First-principles data

crystal & symmetry & method & result & measured \\
\hline
LiPN$_2$ & I$\bar{4}$2d, #122 & r2SCAN+rVV10 & density 2.97 g/cm³; cohesive energy 4.70 eV/atom & - \\
TiW2C3 & R-3m & r2SCAN meta-GGA & density 12.32 g/cm³; cohesive energy 7.62 eV/atom; states at Fermi level 0.23 per eV per atom & - \\
CuCo2Se2 & I4/mmm & r2SCAN meta-GGA & density 5.32 g/cm³; energy above competing phases 242 meV/atom; cohesive energy 3.69 eV/atom; states at Fermi level 0.38 per eV per atom & - \\
α-sodium manganese dioxide & C2/m, #12 & DFT (PBE) & density 4.23 g/cm³; energy above competing phases 54 meV/atom; cohesive energy 4.48 eV/atom; states at Fermi level 0.05 per eV per atom & NaMnO2 (β, Pmmn): density = 4.2 g/cm³ \\
Ta$_2$W$_3$Re$_2$Ni$_2$ & I4/mmm, #139 & r2SCAN meta-GGA & density 17.44 g/cm³; cohesive energy 7.34 eV/atom; states at Fermi level 0.38 per eV per atom & - \\
Y2ThCu4 & Imm2 & r2SCAN meta-GGA & density 7.63 g/cm³; energy above competing phases 25 meV/atom; cohesive energy 4.44 eV/atom; states at Fermi level 0.70 per eV per atom & - \\
TlYTe2 & R3m & r2SCAN+rVV10 & density 6.61 g/cm³; energy above competing phases 21 meV/atom; cohesive energy 4.15 eV/atom & TlYTe2 (monoclinic): density = 6.7 g/cm³ (X-ray density) \\
Cs$_2$NbO$_3$F & Cmc2$_1$, #36 & r2SCAN+rVV10 & density 5.55 g/cm³; cohesive energy 5.35 eV/atom & - \\
Li$_2$CoAlO$_4$ & P4$_1$22, #91 & r2SCAN+U & density 4.30 g/cm³; energy above competing phases 5 meV/atom & - \\
Na3SbSe3 & P213 & r2SCAN meta-GGA & density 3.88 g/cm³; energy above competing phases -21 meV/atom; cohesive energy 2.90 eV/atom & - \\
BaLaTi2O5 & P4/mmm & r2SCAN meta-GGA & density 6.17 g/cm³; energy above competing phases 7 meV/atom; cohesive energy 6.54 eV/atom; states at Fermi level 0.36 per eV per atom & - \\
MgVICl$_3$ & C2/m, #12 & r2SCAN+U & density 3.16 g/cm³; energy above competing phases 22 meV/atom & - \\